{"formula": "triclinic Ba7O15Ta3", "sg": "P1, no. 1", "xc": "r²SCAN", "magnetic moment per atom [μ_B/atom]": 0.0}
{"formula": "orthorhombic PTeTi", "sg": "Immm, no. 71", "xc": "r²SCAN", "unscreened plasma frequency [eV]": 1.16, "vF,rms [×10⁵ m/s]": 3.54, "figure of merit ρ0λ [×10⁻¹⁶ Ω m²]": 136, "plasma frequency along the direction where it is lowest [eV]": 1.04, "ωp,max [eV]": 1.30, "resistivity–mean free path product along the best axis [×10⁻¹⁶ Ω m²]": 113}
{"formula": "Ni(100) [Fm-3m]/Sr3SiO5(100) [P4/ncc]", "xc": "r²SCAN+rVV10", "shortest nearest-neighbor distance across the interface [Å]": 1.99, "interface dipole [eV]": 2.90}
{"formula": "hexagonal AsCo2Te", "sg": "P-6m2, no. 187", "xc": "r²SCAN", "3d-projected local density of states at the Fermi level per eV per cobalt atom": 0.69, "4s-projected local density of states at the Fermi level per eV per arsenic atom": 0.023, "4p-projected local density of states at the Fermi level per eV per arsenic atom": 0.34, "5s-projected local density of states at the Fermi level per eV per tellurium atom": 0.015, "5p-projected local density of states at the Fermi level per eV per tellurium atom": 0.26}
{"formula": "orthorhombic Ir2Sc2Zn", "sg": "Immm, no. 71", "case": "193Ir Mössbauer parameters", "xc": "r²SCAN", "iridium isomer shift referenced to metallic iridium [mm/s]": 1.57}
{"formula": "Sr2ZnN2(001) [I4/mmm]/AlInAs2(001) [P-4m2] [zincblende (100)] junction", "xc": "r²SCAN+rVV10 with HSE06 band edges", "valence band offset Ev(film) − Ev(substrate) [eV]": 0.822, "conduction band offset Ec(film) − Ec(substrate) [eV]": 1.04}
{"formula": "Ti3Mn3SiAs2", "sg": "P-62m", "xc": "r²SCAN", "interband part of Im ε(ω) at a photon energy of 3 eV": 12, "interband part of Im ε(ω) at a photon energy of 5 eV": 9.2}
{"formula": "orthorhombic PtY2", "sg": "Pnma, no. 62", "case": "neutral platinum vacancy, Pt-rich growth conditions", "xc": "r²SCAN", "E_f (unrelaxed) [eV]": 4.09}
{"formula": "Gd2BiO2", "sg": "I4/mmm", "xc": "r²SCAN", "DOS at the Fermi level [per eV per atom]": 0.13}
{"formula": "tetragonal Bi2FeNb4", "sg": "I4/mcm, no. 140", "xc": "r²SCAN", "shear modulus [GPa]": 59.3, "elastic modulus [GPa]": 151, "negative ratio of transverse to axial strain": 0.27, "density ρ [g/cm³]": 9.93, "bulk modulus [GPa]": 107, "AU": 0.11}
{"formula": "monoclinic Ga2SSe2", "sg": "Cc, no. 9", "xc": "HSE06", "ion-clamped dielectric constant": 5.96, "optical refractive index": 2.44, "optical birefringence": 0.100, "normal-incidence reflectance below the band gap": 0.176, "αe [Å³ per formula unit]": 18.2}
{"formula": "tetragonal BCu3Se4", "sg": "I-42m, no. 121", "xc": "r²SCAN", "shear modulus [GPa]": 29.2, "elastic modulus [GPa]": 78.6, "negative ratio of transverse to axial strain": 0.35, "density ρ [g/cm³]": 5.79, "bulk modulus [GPa]": 84.9, "AU": 0.69}
{"formula": "Ba2In2Bi5", "sg": "P4/mmm", "xc": "r²SCAN+rVV10", "DOS at the Fermi level [per eV per atom]": 0.58}
{"formula": "monoclinic hafnium dioxide", "sg": "P21/c, no. 14", "case": "magnesium substitutional on hafnium next to a silicon substitutional on hafnium", "xc": "HSE06", "remark": "some electrons of Mg_Hf–Si_Hf(-3) may be the host's own; some electrons of Mg_Hf–Si_Hf(-4) may be the host's own; Mg_Hf–Si_Hf(-4) may not be converged", "transition level ε(-3/-4) measured from the VBM [eV]": 5.61, "transition level ε(-3/-4) measured down from the CBM [eV]": 0.08}
{"formula": "monoclinic Cs2Pb2Se4Sr", "sg": "C2/m, no. 12", "case": "neutral native cesium interstitial, supercell size: 27 atoms, reference: pure elements", "xc": "MACE-MPA-0 (machine-learned potential)", "defect formation energy [eV]": -0.1}
{"formula": "tetragonal Bi2INdO4", "sg": "P4/mmm, no. 123", "xc": "r²SCAN", "maximum phonon frequency [cm⁻¹]": 537, "centroid of the phonon DOS [cm⁻¹]": 238, "TD derived from the average phonon frequency [K]": 456, "widest gap in the phonon density of states [cm⁻¹]": 7, "phonon zero-point energy EZP [meV atom⁻¹]": 44.2, "cV(298 K) [J/(g K)]": 0.230}
{"formula": "tetragonal AgAl2CuS4", "sg": "I-42m, no. 121", "case": "(001) plane strained biaxially by +0.5%", "xc": "SCAN", "calculated electronic band gap [eV]": 1.8}
{"formula": "rhombohedral Al2Au4ScZn", "sg": "R-3m, no. 166", "xc": "r²SCAN", "formation enthalpy [eV/atom]": -0.5}
{"formula": "La3CuO2S3", "sg": "Pnma", "case": "self-trapped electron", "xc": "r²SCAN", "remark": "no self-trapped carrier was found", "self-trapping energy [eV]": 0.00}
{"formula": "triclinic AgCrF6", "sg": "P-1, no. 2", "xc": "r²SCAN+U", "band gap pressure coefficient [meV/GPa]": -12.1, "calculated ∂Eg/∂(ln V) [eV]": 0.35, "calculated logarithmic volume derivative of the minimum direct bandgap [eV]": 0.16, "normalized volume derivative of the magnetic moment, (V/M)(dM/dV)": -0.10, "bulk modulus [GPa]": 28.7}
{"formula": "V3Sn(100) [Pm-3n]/MgTa2O6(101) [P42/mnm]", "xc": "r²SCAN+rVV10", "remark": "this method failed a lab check: work of separation", "work of separation [J m-2]": 2.31}
{"formula": "film of BaNbO3(100) [Pm-3m] on CaCl2(010) [Pnnm]", "xc": "r²SCAN+rVV10 with HSE06 band edges", "remark": "this method failed a lab check: a barrier's change between two metals on one substrate", "ΦBn [eV]": 1.76, "ΦBp [eV]": 5.29}
{"formula": "K2(H2O2)(C2O4)", "sg": "C2/c", "xc": "r²SCAN + spin-orbit coupling", "energy separation of the spin-split valence bands [meV]": 0.00, "valence-band spin-splitting constant [eV Å]": 0.00, "SOC-induced conduction-band spin splitting [meV]": 0.00, "conduction-band spin-splitting coefficient α [eV Å]": 0.00}
{"formula": "wurtzite manganese monosulfide", "xc": "r²SCAN", "ΔE_hull [meV atom⁻¹]": 0.0, "cohesive energy of the solid [eV/atom]": 4.21, "density ρ [g/cm³]": 3.38, "measured": "density = 3.248 g/cm³ (wurtzite); MnS (NaCl type, Fm-3m): cohesive energy = 182.6 kcal/mol"}